Formula & Space group & Functional & Result \\
\hline
rhombohedral Ga₃InN₂Sb₂ & R3m, No. 160 & PBEsol & cell volume (hexagonal axes) 486.8 Å³; number of atoms in the cell 24 \\
rhombohedral CuPdO₂ & R-3m, No. 166 & PBEsol & cell volume (hexagonal axes, 12 atoms) 131.2 Å³; volume per atom 10.93 Å³ \\
tetragonal Mo₃W & P4/mmm, No. 123 & PET-OMAD-S (machine-learned potential) & cell volume 61.69 Å³; number of formula units Z 1 \\
tetragonal Zn₅Au₃Ca₂ & P-4m2, No. 115 & r2SCAN & cell volume (Z = 1) 194.5 Å³; volume per atom 19.45 Å³ \\
rhombohedral Nb₂LiCsO₆ & R3, No. 146 & MACE-MPA-0+D3(BJ) (machine-learned potential) & cell volume (hexagonal axes) 529.3 Å³; number of formula units Z 3 \\
Ba3P2Se8 & P-3m1 & r2SCAN+rVV10 & cell volume (Z = 1) 376.5 Å³ \\
tetragonal Li₄RbK₃Te₄ & I4mm, No. 107 & PET-OMat-S (machine-learned potential) & cell volume (24 atoms) 746.5 Å³ \\
cubic aluminum monoxycarbide & F-43m, No. 216 & SevenNet-l3i5+D3(BJ) (machine-learned potential) & cell volume 731.4 Å³; number of formula units Z 16 \\
rhombohedral HfInAlMgO₆ & R3, No. 146 & r2SCAN+rVV10 & cell volume (hexagonal axes, 30 atoms) 326.7 Å³; volume per atom 10.89 Å³ \\
orthorhombic Zr₂VCN₂ & Immm, No. 71 & PBEsol & cell volume 133.2 Å³; number of atoms in the cell 12; volume per atom 11.10 Å³ \\
orthorhombic Ca₂GeAl & Cmcm, No. 63 & HSE06 & cell volume (Z = 4) 385.1 Å³ \\
cubic Fe₂TiSi & Fm-3m, No. 225 & BEEF-vdW & cell volume 184.2 Å³; number of atoms in the cell 16 \\
Cd4Hg2STe5 & P3m1 & r2SCAN & cell volume (12 atoms) 404.0 Å³ \\
SiGe3S4 & Cm & LDA & cell volume 348.9 Å³; number of atoms in the cell 16; volume per atom 21.80 Å³ \\
tetragonal GaAg₅Ca & I-4m2, No. 119 & PET-OMAD-S (machine-learned potential) & cell volume (Z = 2) 258.4 Å³ \\
tetragonal RuFeUSi₂ & P4/nmm, No. 129 & r2SCAN & cell volume (10 atoms) 160.0 Å³ \\